DFT results

We ran PBEsol on BiCl2F (space group P4/mmm) and found that its unit cell volume is 129.8 Å³, its number of atoms in the cell is 4 and its volume per atom is 32.45 Å³.

When LuMnAsSe (space group Pmmn) is calculated with r2SCAN, the unit cell volume is 175.0 Å³, the number of formula units Z is 2 and the volume per atom is 21.88 Å³.

When Fe3RhN (space group Pm-3m) is calculated with LDA, the unit cell volume (Z = 1) is 51.19 Å³.

When stannite Ag2ZnSiS4 is calculated with r2SCAN, the unit cell volume (16 atoms) is 332.2 Å³.

When ordered Cd0.5Zn0.5S0.5Se0.5 (space group Pmm2) is calculated with PBE+D3, the unit cell volume (4 atoms) is 94.80 Å³.

When lanthanum diiodide (LaI2) (space group P-3m1) is calculated with r2SCAN+rVV10, the unit cell volume (Z = 1) is 120.2 Å³.

When IrAlO4 (space group Pmmn) is calculated with MACE-MPA-0 (machine-learned potential), the unit cell volume (Z = 4) is 242.7 Å³.

We ran r2SCAN on KLaAl4Si4 (space group P-3m1) and found that its unit cell volume (Z = 1) is 231.2 Å³ and its volume per atom is 23.12 Å³.

When La3Cu2Br2 (space group P-6m2) is calculated with r2SCAN, the unit cell volume is 189.7 Å³ and the number of atoms in the cell is 7.

We ran PBEsol on LiGaS2 (space group P-4m2) and found that its unit cell volume is 79.39 Å³ and its number of atoms in the cell is 4.

We ran LDA on Ga2PSb (space group P-4m2) and found that its unit cell volume is 94.07 Å³ and its number of formula units Z is 1.

When A15 V3Au is calculated with SG4, the unit cell volume is 111.4 Å³ and the number of atoms in the cell is 8.

We ran PBEsol on Ge3Pb5 (space group Fmm2) and found that its unit cell volume (32 atoms) is 1081 Å³.

We ran MACE-MPA-0 (machine-learned potential) on Mg2HgZnO4 (space group P4/mmm) and found that its unit cell volume is 92.20 Å³, its number of formula units Z is 1 and its volume per atom is 11.52 Å³.

When CdAgCl3 (space group P-31m) is calculated with r2SCAN, the unit cell volume (Z = 2) is 249.1 Å³ and the volume per atom is 24.91 Å³.

When Cu3AgSn2S4Se2 (space group P1) is calculated with r2SCAN, the unit cell volume is 264.8 Å³ and the number of formula units Z is 1.

When alpha-quartz SiO2 (space group P3221) is calculated with SevenNet-l3i5+D3(BJ) (machine-learned potential), the unit cell volume (9 atoms) is 113.5 Å³.

We ran r2SCAN on ScZrNi2Sn2 (space group R3m) and found that its unit cell volume (hexagonal axes) is 345.1 Å³ and its number of formula units Z is 3.

We ran MACE-MPA-0 (machine-learned potential) on Pt9AlSn2 (space group P4/mmm) and found that its unit cell volume (Z = 1) is 194.0 Å³ and its volume per atom is 16.17 Å³.

When ordered BaZn0.75Hg0.25As (space group P1) is calculated with PBEsol, the unit cell volume (12 atoms) is 336.3 Å³.

We ran r2SCAN+U on YbCoGaO4 (space group R3m) and found that its unit cell volume (hexagonal axes, 21 atoms) is 252.8 Å³.

We ran r2SCAN on Na4WMo3O14 (space group P21) and found that its unit cell volume is 542.5 Å³ and its number of formula units Z is 2.

When In5Se2S4 (space group C2/m) is calculated with PBEsol, the unit cell volume (Z = 2) is 509.3 Å³ and the volume per atom is 23.15 Å³.

When TaNbC2 (space group Cm) is calculated with PET-MAD-S 1.6 (machine-learned potential), the unit cell volume is 269.3 Å³ and the number of atoms in the cell is 24.